Simulation summary

Crystal, Space group, Functional, Remark, Result
tetragonal Zr₄CN₃, No. 123, r2SCAN, -, conventional cell volume 98.50 Å³; number of formula units Z 1
rhombohedral AlB, No. 166, PBEsol, -, conventional cell volume (hexagonal axes) 127.1 Å³; number of atoms in the cell 12
rhombohedral V₅Fe₃CoSb₄, No. 160, PBE, -, conventional cell volume (hexagonal axes) 610.4 Å³; number of atoms in the cell 39
monoclinic HgZn₄Se₃STe, No. 6, Stillinger-Weber (force field), -, conventional cell volume 482.7 Å³; number of formula units Z 2
orthorhombic InAg₃O₂, No. 67, r2SCAN, -, conventional cell volume (Z = 4) 444.1 Å³; volume per atom 18.51 Å³
orthorhombic Co₃IrPt₄, No. 51, r2SCAN, -, conventional cell volume 221.6 Å³; number of formula units Z 2
Ta4MoSe10, R3m, r2SCAN+rVV10, -, "conventional cell volume (hexagonal axes, 45 atoms) 982.5 Å³"
trigonal Sn₂BO₃Cl, No. 150, SevenNet-0 (machine-learned potential), -, conventional cell volume (7 atoms) 131.9 Å³; volume per atom 18.84 Å³
monoclinic MgMn₁₉O₂₀, No. 6, r2SCAN+U, -, conventional cell volume 530.0 Å³; number of formula units Z 1; volume per atom 13.25 Å³
tetragonal TaNbRu₄Pt₂, No. 139, optB86b-vdW, -, conventional cell volume 237.2 Å³; number of atoms in the cell 16
trigonal Zr₃TiAs₄, No. 156, r2SCAN, -, conventional cell volume 157.5 Å³; number of formula units Z 1
rhombohedral ordered In₀.₅Al₁.₅O₃, No. 148, PET-MAD-S 1.6 (machine-learned potential), -, conventional cell volume (hexagonal axes) 301.2 Å³; number of atoms in the cell 30
hexagonal Sc₃RhCu₂Al₃, No. 189, MACE-MPA-0 (machine-learned potential), doubtful: it relaxed to a cell whose proportions differ from the given one's by over 8%, conventional cell volume (9 atoms) 155.1 Å³; volume per atom 17.24 Å³
triclinic AuBiSbF₁₂, No. 1, rev-vdW-DF2, -, conventional cell volume (Z = 1) 226.9 Å³
orthorhombic Cr₂Be₃Si, No. 63, r2SCAN, -, conventional cell volume 237.8 Å³; number of formula units Z 4
AuLi4, I4/mmm, r2SCAN+SOC, -, conventional cell volume 171.8 Å³; number of formula units Z 2; volume per atom 17.18 Å³